DFT results

| formula | symmetry | case | method | remark | result |
|---|---|---|---|---|---|
| LaNi₂Cu₃ | P6/mmm | - | r2SCAN | - | DOS(EF) 0.33 per eV per atom |
| BaSr₃Co₄O₁₂ | P1 | - | r2SCAN+U | - | second-order elastic constant C45 0.0 GPa; second-order elastic constant C46 -1.6 GPa; second-order elastic constant C56 0.5 GPa |
| Fe₅IrSi₂ | P4̄m2 | - | r2SCAN+SOC | - | spin-only magnetisation 1.45 T |
| Mg₁₄MnVO₁₆ | Pmmm | - | r2SCAN+U | - | atomic volume 9 Å^3/atom |
| epsilon-Ag2V4O11 | C2/m | C on O's site, site 4i at 0.32 0 0.36 | DD-RSH-CAM | - | charge-state transition level (4+/3+) under the CBM 2.02 eV |
| MgZn₃V₄O₁₄ | P1 | spin-restricted | r2SCAN+U+rVV10 | - | compression modulus 60 GPa |
| Al₂O₃–MgO–SiO₂ glass (39.9 mol% Al₂O₃, 46.2 mol% MgO, 14 mol% SiO₂) | - | - | r2SCAN+rVV10 | a learned potential made the glass | harmonic specific heat at 100 K 0.250 J g⁻¹ K⁻¹; harmonic specific heat at 150 K 0.432 J g⁻¹ K⁻¹; harmonic specific heat at 200 K 0.588 J g⁻¹ K⁻¹; harmonic specific heat at 250 K 0.714 J g⁻¹ K⁻¹; harmonic specific heat at 300 K 0.813 J g⁻¹ K⁻¹; harmonic specific heat at 400 K 0.949 J g⁻¹ K⁻¹ |
| CdMn₂Br₆ | P3̄1m | - | HISS | - | electron effective mass m* 0.35 mₑ |
| CsAg2VO4 | I-42m | - | r2SCAN | - | average Cs Bader charge 0.84 e; average Ag Bader charge 0.67 e; average V Bader charge 2.22 e; average O Bader charge -1.10 e |
| MgZnS₂ | P4̄m2 | lithium incorporated on the zinc sublattice, Δμ at the growth limit of lowest defect ΔHf | r2SCAN with HSE06 band edges | further charges may be stable | E_form (EF at midgap) 0.07 eV |
| MgMnGa₄Se₈ | P4̄ | - | r2SCAN+rVV10 shifted to the HSE06 gap | - | static refractive index n(0) 2.48; high-frequency dielectric constant 6.17; optical constant n at 589 nm 2.65; birefringence in the long-wavelength limit 0.002; Δn at 589 nm 0.004; Abbe number 11 |
| L12 TiPd₃ | - | temperature: 300 K | r2SCAN | - | ω at 50% κph accumulation (100 nm grains) 109 cm⁻¹; ω at 90% κph accumulation (100 nm grains) 175 cm⁻¹ |
| NiVO₂ | R3̄m | - | HSE06 | - | magnetization M 0.0 Bohr magnetons per atom |
| La₄SbTeSe₂ | Imma | - | r2SCAN+rVV10 | - | N_5d(EF) of La in states/(eV·La atom) 0.71; N_4f(EF) of La in states/(eV·La atom) 0.16; N_5s(EF) of Sb in states/(eV·Sb atom) 0.002; N_5p(EF) of Sb in states/(eV·Sb atom) 0.11; N_5s(EF) of Te in states/(eV·Te atom) 0.002; N_5p(EF) of Te in states/(eV·Te atom) 0.075 |
| YPTeSe₃ | P1̄ | - | r2SCAN+rVV10 | - | average volume of yttrium atoms by Bader partitioning 15.9 Å³; average volume of phosphorus atoms by Bader partitioning 15.6 Å³; average volume of tellurium atoms by Bader partitioning 38.3 Å³; average volume of selenium atoms by Bader partitioning 31.9 Å³ |
| TiNiGe | Pnma | - | r2SCAN | - | second-order elastic constant C44 93.7 GPa; second-order elastic constant C55 96.1 GPa; second-order elastic constant C66 117 GPa |
| Nb₂RuPtSn₂(101) slab | I4̄2d | a half-occupied layer of NbSn termination above Pt, NbSn and Ru, from the bulk band edges | HSE06 | - | CBM depth below vacuum 3.6 eV |
| trigonal silica (011̄1)/barium fluoride (110) | - | - | r2SCAN+rVV10 | - | shortest interfacial contact distance 1.61 Å |
| CaMoF₅ | P2₁/c | - | r2SCAN+U | - | Mo quadrupolar coupling constant CQ (absolute value) 4.12 MHz; highest zero-field quadrupole resonance frequency of the Mo nuclei 1.23 MHz |
| Na₄GeO₄ | P1̄ | magnesium incorporated on the sodium sublattice, 2i, frac. coords. 0.26 0.24 0.01, growth conditions minimizing the defect's E_form | r2SCAN with HSE06 band edges | - | E_form (EF at midgap) -0.28 eV |
| Ta₃Nb₅ | Im3̄m | - | HSE12+SOC | - | calculated band-gap energy 0.0 eV |
| kesterite Ag₂ZnGeS₄ | - | vanadium incorporated on the zinc sublattice | r2SCAN with HSE06 band edges | - | zero-phonon line for hole capture in charge state 0 1.49 eV; Franck–Condon relaxation energy on hole trapping by the 0 charge state 0.30 eV; average phonon energy ⟨ħω⟩ for hole trapping at a defect of charge 0 29 meV; lower bound to the Huang-Rhys S factor for hole capture at a centre in charge state 0 10.1; classical hole capture barrier from the configuration coordinate diagram (initial charge 0) 1.22 eV; PL band maximum ħω_max for radiative capture of a VBM hole in charge state 0 1.20 eV |
| Tl₃HoS₃ | P2₁/m | - | r2SCAN+rVV10 | - | formation energy -1.2 eV atom⁻¹ |
| TiRuAl2 | F-43m | +2.25% biaxial strain in the (111) plane, other dimensions held | vdW-DF-C09 | - | hole conductivity effective mass (directional harmonic mean) 0.626 mₑ |